{"compound": "AuGaSSe", "space_group": "I2_12_12_1, orthorhombic", "method": "WC", "volume [Å³ per atom]": 23}
{"compound": "Ag0.75Hf0.25", "space_group": "P6_3/mmc, hexagonal", "system": "random-alloy phase", "method": "r2SCAN", "volume [Å³ per atom]": 18}
{"compound": "ordered CdSe0.2Te0.8", "space_group": "R3m, rhombohedral", "method": "r2SCAN", "volume [Å³ per atom]": 34}
{"compound": "ZnCoCm2O6", "space_group": "R-3, rhombohedral", "method": "r2SCAN+U", "volume [Å³ per atom]": 11}